Simulation summary

Task: estimate the r²SCAN result for Co2GeS4 [Fd-3m].
Answer: magnetic moment 1.87 μB per formula unit

Task: estimate the r²SCAN result for In₂Sc₃Ag₂Li₃O₁₀ [P-3m1, #164].
Answer: magnetic moment 0.00 μB per formula unit